Simulation summary

r2SCAN+rVV10 shifted to the HSE06 gap run on C14H15ClO2 in P21, #4 finished: refractive index n (λ → ∞) = 1.71, electronic contribution to the dielectric constant = 2.91, optical constant n at 589 nm = 1.73, optical birefringence (λ → ∞) = 0.192, birefringence Δn at 589 nm = 0.213, Abbe number (νd) = 34